rhombohedral Ir3Ni (R-3m) | MACE-MPA-0 (machine-learned potential) | lowest optical phonon at the zone centre (negative if imaginary): 78.52 cm⁻¹
tetragonal ScPdAg (I4mm) | GGA-PBEsol | lowest optical phonon at the zone centre (negative if imaginary): 127.5 cm⁻¹ | resistivity from phonons at 300 K (in the basal plane): 16.38 μΩ cm | resistivity from phonons at 300 K (along c): 15.53 μΩ cm | electron-phonon coupling constant λ: 0.270 | electrons' mean free path at 300 K: 8.103 nm